We ran r2SCAN+rVV10 on YbPd (111) [Pm-3m] on Pt (111) [Fm-3m] and found that its work of separation is 3.57 J/m² and its shortest distance across is 2.70 Å.
We ran r2SCAN+rVV10 on I4/mmm TiAl3(001) on I-42d MgSiAs2(101) (remark: this method failed a lab check: work of separation) and found that its work of separation is 2.04 J/m².
When Ni3Sn4 (001) [C2/m] on GaO2H (100) [Pnma] is calculated with r2SCAN+rVV10 (remark: this method failed a lab check: work of separation), the work of separation is 0.45 J/m².
We ran r2SCAN+rVV10 on Ni3P (101) [I-4] on TiSi2 (010) [Fddd] and found that its work of separation is 3.82 J/m², its shortest distance across is 2.19 Å and its contact potential is 0.689 eV.